Within SOGGA, KFe$_2$Se$_2$ (I4/mmm, #139) is found to have an electronic DOS in a window of about ±0.4 eV centered on the Fermi energy of 0.623 states/eV per atom, a spin polarisation near the Fermi level of 18.68 % and a maximum local spin moment of 2.729 Bohr magnetons.
Electron carriers in ZrSe$_5$ (Cmcm, #63) was studied in r²SCAN + spin-orbit coupling (remark: The undoped crystal's own electrons and holes change the coefficient by 10 μV/K or more up to 10¹⁸ per cm³ at 300 K, up to 10¹⁹ at 600 K and up to 10²⁰ at 900 K, and the second set's often at heavier doping and lower temperature too. Those values hang on the gap, and on giving electrons and holes the same relaxation time. r2SCAN usually makes a gap too narrow. HSE06 gives these bands a gap of 0.19 eV), where its absolute Seebeck coefficient S(T = 300 K) at doping level N = 1e+18 cm⁻³ equals -218 μV/K, its absolute Seebeck coefficient S(T = 300 K) at doping level N = 1e+19 cm⁻³ equals -209 μV/K, its absolute Seebeck coefficient S(T = 300 K) at doping level N = 1e+20 cm⁻³ equals -75 μV/K and its absolute Seebeck coefficient S(T = 300 K) at doping level N = 1e+21 cm⁻³ equals -16 μV/K.
Ni$_2$Al$_3$ (Immm, #71) (-1% (100) biaxial strain) was studied in DFT (r2SCAN), where its distance from Al to its farthest first-shell neighbor equals 3.037 angstrom and its out-of-plane strain normal to (100) equals 0.951 %.
Within DFT (r2SCAN), Cu$_5$Rh$_2$ (C2/c, #15) is found to have a mean atomic volume of 12.2 A^3/atom.
interfacial Ge occupying the Ga site in the TiN(111)/GaN(10$\bar{1}$0) junction (0.76×10¹⁴/cm²) was studied in DFT (r2SCAN) (remark: a nearly equal site gives another shift; an idealized interface; this method failed its lab check on Si and Ge), where its electron Schottky barrier height shift, doped minus undoped equals -0.07 eV.
Within r²SCAN+rVV10, EuBaI$_2$F$_2$ (P4mm, #99) is found to have a m$_e$* (∥ ab) of 0.46 mₑ and an electron effective mass along [001] of 0.73 mₑ.
C$_{10}$H$_{16}$Cl$_6$ (C2/c, #15) was studied in r²SCAN+rVV10, where its shear modulus G equals 5.7 GPa, its modulus of elasticity equals 14.9 GPa, its ν equals 0.31, its ρ equals 1.64 g/cm3, its modulus of hydrostatic compression equals 13.1 GPa and its universal anisotropic index equals 3.0.
Within DFT (r2SCAN), Zr$_7$O$_8$N$_4$ (P$\bar{1}$, #2) is found to have an elastic stiffness C11 of 310 GPa, an elastic stiffness C12 of 135 GPa, an elastic stiffness C13 of 145 GPa, an elastic stiffness C22 of 294 GPa, an elastic stiffness C23 of 129 GPa and an elastic stiffness C33 of 279 GPa.
Within DFT (r2SCAN), AlAg$_2$La (P6$_3$/mmc, #194) is found to have a main component V$_{zz}$ of the EFG tensor at Al of 1.03 ×10²¹ V/m², an EFG asymmetry parameter η at the Al site of 0.00, an absolute value of the nuclear quadrupole coupling constant of aluminum of 3.64 MHz and a highest NQR transition frequency for Al of 1.09 MHz.
Within r²SCAN shifted to the HSE06 gap, Ta$_3$CrCa$_3$N$_8$ (R$\bar{3}$m, #166) is found to have a long-wavelength limit of the optical refractive index n$_∞$ of 3.07, a high-frequency dielectric constant ε$_∞$ of 9.45, a n at 589 nm of 3.08, a long-wavelength Δn of 0.561, a birefringence (λ = 589 nm) of 0.327 and a photon energy at which the direct absorption coefficient reaches 1 μm⁻¹ of 1.18 eV.
Within r²SCAN+U, NiZnMg$_{14}$O$_{16}$ (P4/mmm, #123) is found to have a magnetic moment per atom of 0.00 μB/atom.
Within DFT (r2SCAN), IrYO$_4$ (P2$_1$/c, #14) (remark: elastically unstable) is found to have a ρ of 7.88 g/cm3.
Within r²SCAN+D3(BJ), HfZrTi2V2Ru2 (P-4m2) is found to have a heat of formation of -0.38 eV per atom.
Within DFT (r2SCAN), CaSrRbO$_6$I (R3, #146) (2.5 GPa) is found to have a lowest Γ-point phonon frequency excluding acoustic modes (imaginary reported as negative) of 92.55 cm⁻¹, an average electronic part of the relative permittivity of 3.062, a n$_∞$ (orientational average) of 1.750 and a signed birefringence (n$_ε$ − n$_ω$) of 0.016.
Within DFT (r2SCAN), Al$_3$Ag$_2$IrZr$_2$Hf (Amm2, #38) is found to have a ρ × λ (worst axis) of 22.6 ×10⁻¹⁶ Ω m².
Within r²SCAN+rVV10 with HSE06 band edges, a native cadmium interstitial (Cd$_{\mathrm{i}}$) in ordered Cd$_{0.5}$Zn$_{0.5}$Te (R3m, #160) (remark: further charges may be stable) is found to have a ZPL energy for hole capture by the +1 charge state of 1.30 eV, a Franck-Condon shift d$_{FC}$ for capture of a hole by a center of charge +1 of 0.47 eV, an emission maximum assuming radiative hole capture by a center of charge +1 of 0.83 eV and a free-to-bound emission linewidth at 300 K (hole capture in charge state +1) of 0.37 eV.